First-principles data

2H-SiC (P63mc), interstitial C / r2SCAN with HSE06 band edges / emission linewidth at 300 K for electron capture by the +1 charge state 0.54 eV
trigonal SrGeTeO$_6$ (P312, No. 149), interstitial tellurium (Te$_{\mathrm{i}}$) / r2SCAN with HSE06 band edges (remark: further charges may be stable) / emission linewidth at 300 K for electron capture by the +3 charge state 0.63 eV
monoclinic aluminum titanium oxide Al$_4$TiO$_8$ (C2/m, No. 12), chlorine dopant on an oxygen site (Cl$_{\mathrm{O}}$), crystallographic site 4i, (x, y, z) = (0.44, 0, 0.08) / r2SCAN with HSE06 band edges (remark: further charges may be stable) / emission linewidth at 300 K for hole capture by the 0 charge state 0.67 eV
hexagonal ZnSe, zinc on the selenium site (Zn$_{\mathrm{Se}}$) / r2SCAN with HSE06 band edges / emission linewidth at 300 K for hole capture by the +1 charge state 0.39 eV
hafnon (HfSiO$_4$), nitrogen interstitial (N$_{\mathrm{i}}$) / DD-RSH-CAM / emission linewidth at 300 K for electron capture by the 0 charge state 0.96 eV
trigonal magnesium niobium oxide Mg$_4$Nb$_2$O$_9$ (P-3c1, No. 165), lithium dopant on a magnesium site (Li$_{\mathrm{Mg}}$), 4d position, fractional coordinates 1/3, 2/3, 0.02 / r2SCAN with HSE06 band edges (remark: further charges may be stable) / emission linewidth at 300 K for electron capture by the 0 charge state 0.75 eV
monoclinic FeSbSe (P2$_1$/c, No. 14), chlorine dopant on a selenium site (Cl$_{\mathrm{Se}}$) / r2SCAN with HSE06 band edges / emission linewidth at 300 K for hole capture by the 0 charge state 0.22 eV
Sr7Hf(BO3)6 (R-3), N on O's site, site 18f at 0.04 0.16 0.38 / r2SCAN with HSE06 band edges / emission linewidth at 300 K for electron capture by the 0 charge state 0.76 eV
2H-MoS$_2$, ruthenium dopant on a molybdenum site (Ru$_{\mathrm{Mo}}$) / HSE06 hybrid DFT / emission linewidth at 300 K for electron capture by the +1 charge state 0.24 eV
sulvanite-type Cu$_3$NbS$_4$, manganese dopant on a niobium site (Mn$_{\mathrm{Nb}}$) / r2SCAN with HSE06 band edges / emission linewidth at 300 K for hole capture by the -1 charge state 0.23 eV
orthorhombic ZrP$_2$O$_7$ (Pnnm, No. 58), sulfur dopant on an oxygen site (S$_{\mathrm{O}}$), site multiplicity 8, Wyckoff letter h, frac. coords 0.2 0.93 0.27 / r2SCAN with HSE06 band edges (remark: further charges may be stable; The perfect crystal gains by a distortion that a defect or a carrier set off in another calculation, so it is probably unstable at 0 K, and these numbers are for the undistorted form) / emission linewidth at 300 K for electron capture by the +1 charge state 0.74 eV
trigonal lithium indium molybdenum oxide LiInMo$_3$O$_8$ (P3m1, No. 156), oxygen vacancy (V$_{\mathrm{O}}$), 3d position, fractional coordinates 0.16, 0.84, 0.78 / r2SCAN with HSE06 band edges / emission linewidth at 300 K for electron capture by the +1 charge state 0.52 eV
beta-Si3N4 (P63/m), Na on Si's site / r2SCAN with HSE06 band edges / emission linewidth at 300 K for electron capture by the -2 charge state 0.69 eV
monoclinic ZrO$_2$ (P2$_1$/c, No. 14), oxygen vacancy (V$_{\mathrm{O}}$), site multiplicity 4, Wyckoff letter e, coordinates 0.43 0.17 0.66 / HSE06 hybrid DFT (remark: further charges may be stable) / emission linewidth at 300 K for hole capture by the +1 charge state 0.67 eV
tetragonal K$_2$Mg$_2$AsP (P4mm, No. 99), phosphorus vacancy (V$_{\mathrm{P}}$) / r2SCAN+rVV10 with HSE06 band edges / emission linewidth at 300 K for electron capture by the +2 charge state 0.34 eV
rhombohedral gallium aluminum antimonide Ga$_4$AlSb$_5$ (R3m, No. 160), oxygen dopant on an antimony site (O$_{\mathrm{Sb}}$), 3a site at (0, 0, 0.85) / r2SCAN+rVV10 with HSE06 band edges / emission linewidth at 300 K for electron capture by the +1 charge state 0.22 eV
rhombohedral Sr$_6$ScAl(BO$_3$)$_6$ (R-3, No. 148), boron vacancy (V$_{\mathrm{B}}$) / r2SCAN with HSE06 band edges / emission linewidth at 300 K for electron capture by the -2 charge state 0.73 eV
Ba6SrZr(BO3)6 (R-3), La on Sr's site / r2SCAN with HSE06 band edges (remark: further charges may be stable) / emission linewidth at 300 K for hole capture by the 0 charge state 0.75 eV
monoclinic calcium aluminum arsenide Ca$_3$Al$_2$As$_4$ (C2/c, No. 15), arsenic on the aluminum site (As$_{\mathrm{Al}}$) / r2SCAN with HSE06 band edges (remark: further charges may be stable) / emission linewidth at 300 K for hole capture by the -2 charge state 0.37 eV
monoclinic Ga$_2$Si$_2$O$_7$ (P2$_1$/c, No. 14), nitrogen dopant on an oxygen site (N$_{\mathrm{O}}$), site multiplicity 4, Wyckoff letter e, coordinates 0.1 0.21 0.31 / r2SCAN with HSE06 band edges (remark: further charges may be stable) / emission linewidth at 300 K for electron capture by the 0 charge state 0.76 eV
HfZrO4 (Cmmm), Ge on Zr's site / HSE06 hybrid DFT / emission linewidth at 300 K for electron capture by the +1 charge state 0.75 eV
orthorhombic ScOCl (Pmmn, No. 59), selenium dopant on a chlorine site (Se$_{\mathrm{Cl}}$) / r2SCAN+rVV10 with HSE06 band edges (remark: further charges may be stable) / emission linewidth at 300 K for electron capture by the 0 charge state 0.54 eV
monoclinic indium niobium oxide InNbO$_4$ (P2/c, No. 13), niobium vacancy (V$_{\mathrm{Nb}}$) / r2SCAN with HSE06 band edges (remark: further charges may be stable) / emission linewidth at 300 K for electron capture by the -4 charge state 0.67 eV
Na2PtSe2 (Cmc21), interstitial Pt / r2SCAN with HSE06 band edges (remark: further charges may be stable) / emission linewidth at 300 K for electron capture by the +1 charge state 0.24 eV
monoclinic BaPd(SO$_4$)$_2$ (C2/m, No. 12), nitrogen dopant on an oxygen site (N$_{\mathrm{O}}$), 8j site at (0.0, 0.26, 0.31) / r2SCAN with HSE06 band edges / emission linewidth at 300 K for hole capture by the -1 charge state 0.66 eV
tetragonal copper magnesium oxide Cu$_2$MgO$_4$ (I4$_1$/a, No. 88), carbon dopant on an oxygen site (C$_{\mathrm{O}}$) / r2SCAN with HSE06 band edges (remark: further charges may be stable) / emission linewidth at 300 K for hole capture by the +1 charge state 0.26 eV
monoclinic GeSb$_4$S$_7$ (P2$_1$/m, No. 11), sulfur vacancy (V$_{\mathrm{S}}$), site multiplicity 2, Wyckoff letter e, coordinates 0.54 0.25 0.32 / r2SCAN+rVV10 with HSE06 band edges (remark: further charges may be stable) / emission linewidth at 300 K for hole capture by the -2 charge state 0.30 eV
monoclinic rubidium titanium bromide RbTi$_2$Br$_9$ (P2/c, No. 13), rubidium vacancy (V$_{\mathrm{Rb}}$) / r2SCAN+rVV10 with HSE06 band edges (remark: further charges may be stable) / emission linewidth at 300 K for electron capture by the 0 charge state 0.51 eV
alpha-AgGaO$_2$, oxygen vacancy (V$_{\mathrm{O}}$) / HSE06 hybrid DFT (remark: further charges may be stable) / emission linewidth at 300 K for electron capture by the +2 charge state 0.36 eV
gallium phosphide GaP, silicon dopant on a gallium site (Si$_{\mathrm{Ga}}$) / r2SCAN with HSE06 band edges / emission linewidth at 300 K for hole capture by the 0 charge state 0.24 eV
monoclinic gallium aluminum nitride GaAl$_7$N$_8$ (Cm, No. 8), erbium dopant on a gallium site (Er$_{\mathrm{Ga}}$) / r2SCAN with HSE06 band edges / emission linewidth at 300 K for electron capture by the +1 charge state 0.53 eV
orthorhombic Si$_2$ON$_2$ (Cmc2$_1$, No. 36), manganese dopant on a silicon site (Mn$_{\mathrm{Si}}$) / r2SCAN with HSE06 band edges (remark: further charges may be stable) / emission linewidth at 300 K for electron capture by the 0 charge state 0.74 eV